DFT results

Task: estimate the derived from G0W0 with the Bethe-Salpeter equation (from r²SCAN) result for LaH2Br (R-3m).
Answer: computed absolute offset of the optical energy gap from 4.4 eV 0.69 eV

Task: estimate the derived from G0W0 with the Bethe-Salpeter equation (from r²SCAN) result for rhombohedral ZrNCl (R3̄m).
Answer: computed absolute offset of the optical energy gap from 4.4 eV 1.87 eV